Mn6AlSi in P4/mmm by the RPA on formation and cohesion (on r²SCAN's orbitals) -> E_coh (RPA) 3.03 eV per atom
C13H14O3S in P-1 by r²SCAN+rVV10 -> V_zz at the S nucleus -26.9 ×10²¹ V/m², S quadrupolar asymmetry parameter η_Q 0.63, modulus of the sulfur nuclear quadrupole coupling e²Qq/h 45.2 MHz, highest NQR transition frequency for S 24.1 MHz
Cs2MgPu2Se6 in C2/m by r²SCAN+rVV10 -> convex hull distance ΔE_hull 58 meV atom⁻¹, cohesive energy 4.02 eV per atom, mass density 5.62 g cm⁻³, SOC-corrected formation energy -1.581 eV per atom
TiV2Ni in P4mm by DFT (r2SCAN) -> free-carrier plasma frequency 3.27 eV, square root of the mean-square Fermi velocity 2.30 ×10⁵ m/s, bulk resistivity × electron mean free path 11.8 ×10⁻¹⁶ Ω m², ω_p,min 3.14 eV, largest principal plasma frequency 3.33 eV, figure of merit ρλ along the optimal transport axis 10.9 ×10⁻¹⁶ Ω m²
Mg3CrN4 in P-43m by r²SCAN+rVV10 -> formation energy -0.84 eV per atom
Al0.75Ga0.25As/In0.125Ga0.875As heterojunction, strained to GaAs (001) by HSE06 with spin–orbit coupling -> barrier height for electrons going from the first layer to the second layer -0.386 eV, barrier height for holes going from the first layer to the second layer -0.485 eV, calculated energy gap of the first layer 1.961 eV, calculated energy gap of the second layer 1.089 eV
RbAcVS4 in P2_1/m by r²SCAN+rVV10 -> energy separation to the next valence band of the same spin 0.03 eV
K9O2Br3F in P-3m1 by r²SCAN+rVV10 -> oxygen 2p density of states at the Fermi energy per eV per oxygen atom 0.025, bromine 4p density of states at the Fermi energy per eV per bromine atom 0.024, fluorine 2p density of states at the Fermi energy per eV per fluorine atom 0.007
Ga2Si4O11 in P-1 by HSE06+D3(BJ) -> CBM effective mass 0.50 mₑ
KAuUTe3 in Cmcm by r²SCAN+rVV10 -> convex hull distance ΔE_hull 0.0 meV atom⁻¹, cohesive energy 3.97 eV per atom, mass density 7.41 g cm⁻³, SOC-corrected formation energy -0.920 eV per atom
Ti4C2BiS in P-6m2 by DFT (r2SCAN) -> free-carrier plasma frequency 4.10 eV, square root of the mean-square Fermi velocity 4.58 ×10⁵ m/s, bulk resistivity × electron mean free path 15.6 ×10⁻¹⁶ Ω m², ω_p,min 2.35 eV, largest principal plasma frequency 4.74 eV, figure of merit ρλ along the optimal transport axis 11.8 ×10⁻¹⁶ Ω m²
La5V2O12 in C2 by r²SCAN+U -> band gap pressure coefficient -9.1 meV/GPa, calculated V(dE_g/dV) 1.16 eV, calculated volume deformation potential of the minimum direct band gap -0.33 eV, logarithmic volume derivative of the magnetic moment 0.04, bulk modulus under hydrostatic loading 127 GPa
AgCu2NbSe4 in P-42m by r²SCAN+rVV10 -> m* of holes parallel to the (001) plane 1.1 mₑ, m_h* (∥ c) 0.52 mₑ
Li4CoRuO6 in C2 by r²SCAN+U -> CBM effective mass 32.00 mₑ
HfSn2O6 in Pmma by the study of doping limits (r²SCAN, against HSE06's band edges) -> E_pin(p-type) − E_VBM 0.75 eV
Pm-3m LaAlO3(110) on Fm-3m Cs2GeF6(110) by r²SCAN+rVV10 with HSE06 band edges -> barrier height for holes going from the film to the substrate 4.09 eV, barrier height for electrons going from the substrate to the film 0.16 eV